Calculated properties

When Y2TeS2 (space group Immm) is calculated with phonons at Γ and the response to a field (r²SCAN+rVV10), the static permittivity, as AMSET was given it is 13.2 and the polar phonon's effective energy is 31 meV.
We ran r²SCAN+rVV10 on SrIn2Bi (space group P4/mmm) and found that its volume is 29.4 Å³ per atom.
We ran r2SCAN on iridium-193 Mössbauer spectra of IrNiFe2 (space group I4/mmm) and found that its isomer shift against Ir metal (Ir) is 1.04 mm/s.
We ran r2SCAN on a small hole polaron in Mo5Bi14O36 (space group C2) and found that its trapping energy is 0.51 eV, its level above valence band is 1.19 eV and its distortion energy is 0.68 eV.
When CeIrSi2 (space group Cmcm) is calculated with r2SCAN, the unscreened plasma energy of free electrons is 2.73 eV, the least unscreened plasma energy over polarisations is 1.62 eV, the lowest plasmon is 16.94 eV, the plasmonic quality −ε1/ε2 at 633 nm is 0.23, the sunlight absorbed by an opaque piece is 42 % and the daylight through a 10 nm film is 31 %.
We ran r2SCAN on CuPt2Hf (space group P4/mmm) and found that its field gradient's asymmetry (Hf) is 0.00, its field gradient Vzz (Cu) is 5.38 ×10²¹ V/m² and its field gradient's asymmetry (Cu) is 0.00.
When In2Zn2Ba (space group I4/mmm) is calculated with r2SCAN, the interband ε2 (3 eV) is 13 and the interband ε2 (5 eV) is 4.6.
We ran r2SCAN on Mn5Sb (space group Cmmm) and found that its log moment slope with log volume is 0.71 and its hydrostatic bulk modulus is 67.0 GPa.